crystal	space group	theory	result
Zr3RhO	Cmcm	r²SCAN	interband imaginary permittivity ε″ at 0.5 eV 57; interband imaginary permittivity ε″ at 0.75 eV 40; interband imaginary permittivity ε″ at 1 eV 36; interband imaginary permittivity ε″ at 1.25 eV 30; interband imaginary permittivity ε″ at 1.5 eV 28; interband imaginary permittivity ε″ at 2 eV 19
AgCIrSr₂	P4/mmm, No. 123	r²SCAN	interband imaginary permittivity ε″ at 3 eV 6.3; interband imaginary permittivity ε″ at 5 eV 3.4